DFT results

| crystal | symmetry | case | theory | remark | electron effective mass m* [m₀] |
|---|---|---|---|---|---|
| Zn2LaBiO6 | R-3 | +1.8% shear strain between [11-20] and [1-100] | N12 | - | 0.52 |
| BaCo2(AsO4)2 (barium cobalt arsenate) | R-3 | - | r2SCAN+U | - | 0.43 |
| Tl6SnBr8 | R-3 | - | r2SCAN+rVV10 | - | 0.83 |
| NaSc2F7 | Cmmm | - | r2SCAN | - | 3.00 |
| Pb2FeAsO6 | Fm-3m | - | PBEsol | not the ground state | 0.58 |
| CH6N4O4 | P21/c | at 6 GPa | PBEsol+D3 | - | 2.98 |
| Na2LiB5P2O14 | P21/m | - | r2SCAN | - | 0.66 |
| Ca5N2Se2 | C2/m | - | r2SCAN | - | 0.36 |
| Li4CrPu3S8 | R-3m | - | r2SCAN | - | 1.60 |
| NiAs-type magnesium telluride | - | +1% uniaxial strain along [1-100], other dimensions held | GLLB-SC | - | 0.32 |
| As2GeO5 | Cmc21 | - | SG4 | - | 0.77 |
| In2SiTe | I-42d | - | r2SCAN+rVV10 | - | 0.07 |